Ba2CN2H2 in P-3m1, No. 164 was studied in DFT-HSE06, where its elastic stiffness coefficient c33 equals 69.18 GPa, its elastic stiffness coefficient c44 equals 5.28 GPa, its Poisson's ratio (Hill) equals 0.367, its polycrystalline longitudinal elastic wave velocity v_l equals 3.870 km s⁻¹, its polycrystalline shear wave velocity equals 1.774 km s⁻¹ and its Θ_D (elastic) equals 217.4 K.
Within DFT-PBEsol, Nb4GaC2P in P-6m2, No. 187 is found to have an elastic stiffness coefficient c33 of 306.7 GPa, an elastic stiffness coefficient c44 of 171.1 GPa, a Poisson's ratio (Hill) of 0.252, a polycrystalline longitudinal elastic wave velocity v_l of 7.063 km s⁻¹, a polycrystalline shear wave velocity of 4.067 km s⁻¹ and a Θ_D (elastic) of 560.8 K.
ordered Hf0.5Ti0.5Se1.5Te0.5 in P3m1, No. 156 was studied in r2SCAN+D3(BJ), where its elastic stiffness coefficient c33 equals 40.91 GPa, its elastic stiffness coefficient c44 equals 12.99 GPa and its Poisson's ratio (Hill) equals 0.214.
W3Co2Al3 in P-62m, No. 189 (keeping the Ti3Co2Al3 lattice) was studied in DFT-r2SCAN, where its elastic stiffness coefficient c33 equals 229.5 GPa, its elastic stiffness coefficient c44 equals 77.28 GPa, its Poisson's ratio (Hill) equals 0.365, its polycrystalline longitudinal elastic wave velocity v_l equals 5.043 km s⁻¹, its polycrystalline shear wave velocity equals 2.326 km s⁻¹ and its Θ_D (elastic) equals 320.2 K.
Sc3HfZn4 in P4/mmm, No. 123 was studied in DFT-PBEsol, where its elastic stiffness coefficient c33 equals 125.2 GPa, its elastic stiffness coefficient c44 equals 77.64 GPa, its Poisson's ratio (Hill) equals 0.281, its polycrystalline longitudinal elastic wave velocity v_l equals 4.828 km s⁻¹, its polycrystalline shear wave velocity equals 2.667 km s⁻¹ and its Θ_D (elastic) equals 338.9 K.
Ta5Nb2N7 in P-6m2 was studied in DFT-PBEsol, where its elastic stiffness coefficient c33 equals 842.3 GPa, its elastic stiffness coefficient c44 equals 249.1 GPa and its Poisson's ratio (Hill) equals 0.216.
As measured, CuZn (Pm-3m) has a C44 of 82.4 GPa (single crystal). beta-brass (CuZn) in Pm-3m, No. 221 was studied in SCAN, where its elastic stiffness coefficient c33 equals 145 GPa, its elastic stiffness coefficient c44 equals 101 GPa and its elastic stiffness coefficient c66 equals 101 GPa.